compound; space group; theory; theoretical absorption onset energy minus bandgap [eV]; direct optical absorption onset E_onset at 10 μm⁻¹ [eV]; photovoltaic efficiency limit of a 0.5 μm film from direct optical transitions [%]
Ba4PaIr3O12; R-3m; r²SCAN shifted to the HSE06 gap; 0.22; 2.14; 20.5